compound	space group	theory	result
Re	Fm-3m	LAK	conventional cell volume (4 atoms) 60.09 Å³
BaSrNBr	R3m	PBE	unit cell volume (hexagonal axes, 12 atoms) 335.7 Å³; volume per atom 27.97 Å³
Ta2NbGe3C6	P3m1	r2SCAN	conventional cell volume 157.8 Å³; number of atoms in the cell 12; volume per atom 13.15 Å³
Na8PdBi7Sb2	P4/mmm	r2SCAN+rVV10	cell volume (18 atoms) 478.3 Å³
C4H12N6O4S2	C2/c	r2SCAN+rVV10	unit cell volume 1061 Å³; number of formula units Z 4
LaPtIn	P-62m	PBEsol	unit cell volume (Z = 3) 208.7 Å³
NaLi3H8O4Cl4	C2/m	SevenNet-0 (machine-learned potential)	unit cell volume 491.2 Å³; number of formula units Z 2; volume per atom 12.28 Å³
cubic Laves phase lanthanum dialuminide	Fd-3m	r2SCAN	volume of the conventional unit cell 536.7 Å³; number of formula units Z 8; volume per atom 22.36 Å³
HfPt2S6	C2/m	rVV10	unit cell volume (Z = 2) 380.1 Å³
RaPo	Fm-3m	PET-MAD-S 1.6 (machine-learned potential)	cell volume V (Z = 4) 398.7 Å³
CsUNbO6	P21/c	r2SCAN	unit cell volume 685.1 Å³; number of formula units Z 4
Ce2YTiN5	Cmc21	r2SCAN	unit cell volume (Z = 4) 522.4 Å³; volume per atom 14.51 Å³